When SnTaV₂O₈ (space group Cmmm) is calculated with r²SCAN+U, the d ln M/d ln V is 0.56 and the bulk modulus is 232 GPa.